Simulation summary

## Ca3CuGa2 [#62]
DFT (r2SCAN) results
minimum Cu–Ga interatomic distance: 2.50 Å
minimum Ca–Cu interatomic distance: 2.93 Å
minimum Ca–Ga interatomic distance: 3.04 Å

## Y6SnAs2Se3 [C2/m]
r²SCAN+rVV10 results
minimum Y–As interatomic distance: 2.84 Å
minimum Y–Se interatomic distance: 2.90 Å
minimum Y–Sn interatomic distance: 2.95 Å

## Sc4HfAl2 [#166]
DFT (r2SCAN) results
minimum Sc–Al interatomic distance: 2.81 Å
minimum Sc–Hf interatomic distance: 2.98 Å

## NbV2Mn3 [#123]
DFT (r2SCAN) results
minimum V–Mn interatomic distance: 2.54 Å
minimum Nb–Mn interatomic distance: 2.82 Å